According to vdW-DF-C09, Al5Si in Cmmm has a D(E) averaged from about 0.2 eV below to about 0.2 eV above EF of 0.389 states/eV per atom. According to DFT (r2SCAN), SrAg2Zn (11-20) in R3m (6.8 Å film) (remark: doubtful: the cells may differ in a second way, such as a distortion that only some of them made, so their differences needn't come from the stated change) has a D(E) averaged from about 0.2 eV below to about 0.2 eV above EF of 0.487 states/eV per atom.